Calculated properties

Formula, System, Theory, Remark, Defect formation enthalpy in charge state 0 [eV], Defect formation enthalpy in charge state -1 [eV]
a-Ge–O (33.3 at.% Ge and 66.7 at.% O), "indium-for-germanium substitution, averaged over sites, E_F = E_VBM, μ_In from tetragonal In, μ_Ge from elemental Ge", r2SCAN meta-GGA, the same calculation in HSE06 failed its lab check; a learned potential made the glass, 2.71, 3.78